Simulation summary

Ba2Pd2Ag15 in R-3m | DFT-r2SCAN | ⟨q_Bader⟩(Ba) 1.30 e | ⟨q_Bader⟩(Pd) -0.29 e | ⟨q_Bader⟩(Ag) -0.13 e
C5H8BrCuF2NO2 in P2_1/m | r2SCAN+rVV10 | ⟨q_Bader⟩(N) -1.32 e | ⟨q_Bader⟩(H) 0.39 e | ⟨q_Bader⟩(Cu) 1.31 e | ⟨q_Bader⟩(C) 0.20 e | ⟨q_Bader⟩(O) -1.25 e | ⟨q_Bader⟩(Br) -0.03 e
HfNi2Ir in P4/mmm | DFT-r2SCAN | ⟨q_Bader⟩(Hf) 1.72 e | ⟨q_Bader⟩(Ni) -0.27 e | ⟨q_Bader⟩(Ir) -1.18 e
Na2ZnRh2O6 in C2/m | DFT-r2SCAN | ⟨q_Bader⟩(Na) 0.88 e | ⟨q_Bader⟩(Zn) 1.35 e | ⟨q_Bader⟩(Rh) 1.58 e | ⟨q_Bader⟩(O) -1.04 e